First-principles data

When Ti$_{2}$Ge (I4/mcm) is calculated with r²SCAN, the shear modulus is 99.8 GPa, the E-modulus is 242 GPa, the negative ratio of transverse to axial strain is 0.21, the density is 5.77 g/cm^3, the bulk modulus is 139 GPa and the universal elastic anisotropy index is 0.14.
When Hf$_{4}$NbN$_{4}$ (I4/m) is calculated with r²SCAN, the shear modulus is 152 GPa, the E-modulus is 380 GPa, the negative ratio of transverse to axial strain is 0.25, the density is 12.7 g/cm^3, the bulk modulus is 254 GPa and the universal elastic anisotropy index is 0.11.
We ran r²SCAN on Co3PdSb12 (R-3) and found that its shear modulus is 53.6 GPa, its E-modulus is 133 GPa, its negative ratio of transverse to axial strain is 0.24, its density is 7.51 g/cm^3, its bulk modulus is 86.8 GPa and its universal elastic anisotropy index is 0.16.
We ran r²SCAN on Sr$_{12}$Au$_{6}$Sn (Im$\bar{3}$) and found that its shear modulus is 8.8 GPa, its E-modulus is 23.6 GPa, its negative ratio of transverse to axial strain is 0.34, its density is 5.76 g/cm^3, its bulk modulus is 24.2 GPa and its universal elastic anisotropy index is 0.87.